{"compound": "a-Hf0.7Zr0.19Nb0.11O2.055", "method": "r2SCAN+rVV10", "remark": "a learned potential made the glass", "harmonic phonon specific heat at 500 K [kJ/(kg K)]": 0.366, "harmonic phonon specific heat at 600 K [kJ/(kg K)]": 0.379}
{"compound": "Co4CuIn", "space_group": "F-43m", "system": "spins parallel", "method": "GGA-PBEsol", "electronic density of states near the Fermi level (within about 0.2 eV) [states/eV per atom]": 1.321, "spin polarization around the Fermi energy [%]": -68.73, "highest spin moment of any atom [μB]": 1.570}
{"compound": "Ca2LaY", "space_group": "P4mm", "method": "r²SCAN", "R(450 nm) [%]": 62, "R(550 nm) [%]": 63, "R(633 nm) [%]": 61, "R(650 nm) [%]": 61}
{"compound": "Pt8Zn6Te", "space_group": "P4/mmm", "method": "r²SCAN", "V/N [Å3/atom]": 15.4}
{"compound": "Ba2SrPb2Sn4", "space_group": "C2/m", "method": "r2SCAN+rVV10", "density ρ [g/cm3]": 6.60, "signed distance to the hull of all other phases (positive above) [meV/atom]": 20, "atomisation energy per atom [eV per atom]": 3.59, "DOS at EF [per eV per atom]": 0.04}
{"compound": "Ba2AlSnS5", "space_group": "Cmc21", "method": "r2SCAN+rVV10", "V/N [Å3/atom]": 25.7}
{"compound": "Gd2Cu2S5", "space_group": "P42/m", "method": "PBEsol+U+SOC", "net spin moment [Bohr magnetons per atom]": 1.54}
{"compound": "PbReO4Cl", "space_group": "Pmn21", "method": "r²SCAN", "energy spacing of the two uppermost valence bands [eV]": 0.14}
{"compound": "Rb2CuCl4", "space_group": "Cmce", "method": "r2SCAN+rVV10", "bandgap pressure coefficient αP [meV/GPa]": -180, "calculated hydrostatic deformation potential of the gap (dE_g/dlnV) [eV]": 3.76, "calculated volume deformation potential of the minimum direct band gap [eV]": 4.01, "logarithmic derivative of the magnetic moment with respect to volume": 0.12, "inverse volume compressibility [GPa]": 20.9}
{"compound": "W3MoSe6S2", "space_group": "P3m1", "system": "electrons", "method": "HSE06 + spin-orbit coupling", "S at carrier concentration 1e+18 cm⁻³ and T = 300 K [uV/K]": -419, "S at carrier concentration 1e+19 cm⁻³ and T = 300 K [uV/K]": -226, "S at carrier concentration 1e+20 cm⁻³ and T = 300 K [uV/K]": -58}
{"compound": "Cs2Ce(PO4)2", "space_group": "P-3m1", "method": "r²SCAN", "V/N [Å3/atom]": 20.4}
{"compound": "BiV2F9", "space_group": "P321", "method": "PBEsol+DMFT", "largest screened d-shell local moment in the paramagnetic phase [μB]": 1.966, "largest instantaneous d-shell magnetic moment [μB]": 2.080}
{"compound": "VBr3", "space_group": "C2/m", "system": "alternating spin-up and spin-down (001) planes", "method": "rVV10", "net spin moment [Bohr magnetons per atom]": 0.00}
{"compound": "LiTlZrSe3", "space_group": "P21/m", "method": "r2SCAN+rVV10", "zirconium electric field gradient (Vzz) [×10²¹ V/m²]": -2.98, "asymmetry parameter of the electric field gradient at Zr": 0.19, "magnitude of the Zr quadrupole coupling constant [MHz]": 12.7, "highest ν_NQR(Zr) [MHz]": 3.78}
{"compound": "Sr4O3F2", "space_group": "C2/m", "system": "(010)-oriented surface, 7.2 Å thick layer", "method": "HSE", "surface ionization potential (IP) [eV]": 4.23}
{"compound": "Sr2MgGa", "space_group": "P4/mmm", "method": "r²SCAN", "N_4d(EF) of Sr in states/(eV·Sr atom)": 0.62, "N_4s(EF) of Ga in states/(eV·Ga atom)": 0.044, "N_4p(EF) of Ga in states/(eV·Ga atom)": 0.80}